Q: What does PBEsol+DMFT give for tetragonal Ni-Cu-Ag-Zn compound NiCu₄Ag₂Zn in P4/mmm, tetragonal?
A: The electronic specific-heat coefficient γ is 11.304 mJ/(mol K²).

Task: estimate the PBEsol+DMFT result for tetragonal Pt-Ni-Ga compound Pt₂NiGa in P4/mmm, tetragonal (+6.75% shear deformation between [001] and [100]).
Answer: electronic specific-heat coefficient γ 16.668 mJ/(mol K²)

Task: estimate the PBEsol+DMFT result for trigonal Ti₆O (titanium oxide) in P-31m, trigonal ((11-20)-plane biaxial strain: -1.2%).
Answer: electronic specific-heat coefficient γ 13.783 mJ/(mol K²)

Task: estimate the r2SCAN result for calcite-type ScBO₃.
Answer: linear CTE α_avg (300 K) 4.522 ppm/K, Grüneisen constant γ at 300 K 0.893, constant-pressure heat capacity at 300 K 78.55 J/(mol K) and S(298.15 K) 66.35 J/(mol K)
When ScBO3 (R-3c) is measured, the linear thermal expansion coefficient is 1.24 10⁻⁶/K (calcite type, in the basal plane, 298 K).